First-principles data

Calculations on Cr3GaCN (P-3m1) with r²SCAN yield a N-site V_zz of 0.23 ×10²¹ V/m², an EFG asymmetry (N) of 0.84, a N quadrupolar coupling magnitude of 0.112 MHz and a highest nuclear quadrupole resonance frequency of nitrogen of 0.107 MHz.
With r²SCAN, we obtain for Ge3Se5Sn3Te (No. 99) a formation energy from the elements of -0.24 eV/atom.
With r²SCAN, we obtain for Bi6O20SrV4 (No. 2) a highest polar LO phonon frequency of 918 cm-1.
With r²SCAN, we obtain for InLa2Ni3Si4 (No. 115) a Fermi-level DOS projected onto La 5d orbitals (per eV per La atom) of 0.42, a Fermi-level DOS projected onto La 4f orbitals (per eV per La atom) of 0.078, a Fermi-level DOS projected onto Ni 3d orbitals (per eV per Ni atom) of 0.40, a Fermi-level DOS projected onto In 5s orbitals (per eV per In atom) of 0.017, a Fermi-level DOS projected onto In 5p orbitals (per eV per In atom) of 0.12 and a Fermi-level DOS projected onto Si 3p orbitals (per eV per Si atom) of 0.23.
Calculations on Fe2ILiO6 (No. 146) with LDA (remark: doubtful: it includes the strain energy of another functional's geometry) yield a formation energy from the elements of -1.35 eV/atom.
Calculations on As3Ti5 (No. 62) with PBEsol yield a superconducting gap parameter Δ of 0.49 meV, a relative spread of the superconducting gap of 28 %, a superconducting London penetration depth of 160 nm, a coherence length of 39 nm, a γ (with electron-phonon mass enhancement) of 22 mJ/(K² mol of formula units) and a DOS at E_F summed over both spin channels of 0.72 per eV per atom.
With r2SCAN+rVV10, we obtain for Ag32ReSe32Sn7 (No. 8) a mass density of 6.70 g/cm³, a formation energy ΔE_cp relative to the most competing phases of 62 meV per atom, a cohesive energy E_c of 3.23 eV/atom and a N(E_F) of 0.07 per eV per atom.
Calculations on NiSe3Si (No. 12) (at 600 kelvin) with r2SCAN+rVV10 yield a κ_ph of 4.2 W/(m K), a lattice thermal conductivity κ_l in the absence of isotopic disorder of 4.3 W/(m K), a lattice thermal conductivity at a grain size of 100 nm of 3.4 W/(m K), a lattice thermal diffusivity of 2.4 mm²/s, a heat capacity at constant volume (C_v) of 1.77 MJ/(m³ K) and a mode-heat-capacity-weighted average anharmonic linewidth as a percentage of frequency of 2.2.
Calculations on monoclinic double perovskite InNbO6Sr2 with r²SCAN yield an average self-force constant of Sr of 106 N/m, an average self-force constant of In of 282 N/m, an average self-force constant of Nb of 460 N/m and an average self-force constant of O of 177 N/m.
Calculations on a SSc6Se2(10-4) slab (No. 14) (terminated by Se over Sc) with r²SCAN yield an isotropic part of the surface stress tensor (positive for tension) of 0.9 N/m.
Calculations on Cu3Fe2Pd3 (No. 71) with r²SCAN yield a ρλ along the worst axis of 16.9 ×10⁻¹⁶ Ω m² and a transport spin polarization of 46 %.
With PBEsol, we obtain for Al5Mn2Sc (No. 139) a mean surface energy of the equilibrium morphology of 1.81 J m-2, an equilibrium crystal shape (ECS) flatness of 1.1, an elongation of the Wulff shape of 1 and a 5 nm particle formation energy of -0.114 eV/atom.
Calculations on HgZnTe2 (I-42d) (at 300 K) with r2SCAN+rVV10 yield a phonon frequency below which 50% of the heat is carried of 17 cm-1 and a phonon frequency below which 90% of the heat is carried of 74 cm-1.
Calculations on GeMn3S7 (No. 1) with r2SCAN+rVV10 yield an energy above the convex hull of 109 meV per atom, a cohesive energy E_c of 3.91 eV/atom and a mass density of 3.38 g/cm³.
Calculations on CuMg2Zn (No. 225) with r²SCAN yield a K_0 of 68 GPa.
With r²SCAN, we obtain for Al2C3Ti5 MAX phase an abs. cross section per particle volume (small sphere in water, 400–700 nm) of 12 μm²/μm³ and an abs. cross section per particle volume (small sphere in water, 700–1350 nm) of 6.2 μm²/μm³.
Calculations on Al9Ru2Sr (No. 191) with r²SCAN yield a L* (CIELAB colour) of 77, an a* value of -2, a colour coordinate b* of -5 and a colour coordinate C* (CIELAB) of 5.
With r2SCAN+rVV10, we obtain for Ba3CrU2S9 (P-3m1) a chromium site moment of 2.65 μB and a uranium site moment of 1.45 μB.
Calculations on AuPd2Sb (No. 123) with r²SCAN yield a 4d orbital population per Pd atom (occupied states) of 9.4, a band center ε_4d − E_F of occupied Pd states of -2.88 eV, a 5d orbital population per Au atom (occupied states) of 9.7, a band center ε_5d − E_F of occupied Au states of -4.29 eV, a 5s orbital population per Sb atom (occupied states) of 1.7 and a band center ε_5s − E_F of occupied Sb states of -9.36 eV.
Calculations on GaVO4 (gallium vanadate) (No. 13) (keeping the InVO4 lattice) with HSE06 yield a calculated band gap E_g of 2.91 eV.
Calculations on As6CoPd (No. 12) with HSE06 yield a maximum absolute site-projected moment within Co spheres of 0.93 μB and a maximum absolute site-projected moment within Pd spheres of 0.13 μB.
With r²SCAN, we obtain for the 99Ru Mössbauer spectrum of Nb14RuTa (No. 123) a Ru IS vs. Ru metal of 0.04 mm/s, a nuclear quadrupole coupling constant of ruthenium of 0.02 mm/s, a Ru-site V_zz of 0.29 ×10²¹ V/m² and an EFG asymmetry (Ru) of 0.00.
Calculations on Hf2N3Na (No. 164) ((0001)-plane biaxial strain: +1%) with PET-MAD-S 1.6 (machine-learned potential) yield a lowest ω_opt(Γ) (< 0 if imaginary) of 66.66 cm-1.
Calculations on MoRh2W (No. 123) with LDA yield a lowest ω_opt(Γ) (< 0 if imaginary) of 127.8 cm-1.
With r2SCAN+rVV10, we obtain for Ba4CaLa3Te8 (No. 166) an ε_2^inter(3 eV) of 2.9 and an ε_2^inter(5 eV) of 7.3.
With HSEsol+SOC, we obtain for CoTa (No. 51) (keeping the TaIr lattice) a calculated band gap E_g of 0.00 eV.
Calculations on a dilute Cu solute in C2TaTi (No. 141) with r²SCAN yield a dilute heat of solution of Cu of 2.60 eV, an E_sol(Cu) at the solubility limit of 2.60 eV, a Cu-induced volume change per dopant atom of 8.6 Å^3 and an excess of the dissolution enthalpy at saturation over its element-referenced value of 0.00 eV.
With r2SCAN with HSE06 band edges, we obtain for a Cu antisite on the Cd site in CdCuGaS3 (No. 8) a number of unpaired spins in charge state 0 of 1 and a number of unpaired spins in charge state -1 of 0.00.
Calculations on 4H-SiC with an amorphous Ta0.7La0.3O1.6N0.4 overlayer with r²SCAN (remark: a learned potential made the glass) yield a density of the dielectric of 7.345 g/cm³ and an electronic contribution to the insulator's dielectric constant of 4.604.
Calculations on amorphous Ge9Ga8S46.5Te36.5 with HSE06 (remark: a learned potential made the glass) yield a calculated band gap (tail states excluded) of 1.643 eV.
With r²SCAN, we obtain for ZrTaMnRu (P4mm) a ρλ along the worst axis of 26.6 ×10⁻¹⁶ Ω m².
Calculations on Cr substituting for V (site 1 of 2) in W2V2S7Se (P1) (1 in 4) with rVV10 yield a mean density of states in a window of roughly ±0.4 eV centred on E_F of 0.367 states/eV per atom, a spin polarization P close to the Fermi level of -21.77 %, a M_tot per cell of 0.699 μB and a max. atomic spin moment m_s of 1.317 μB.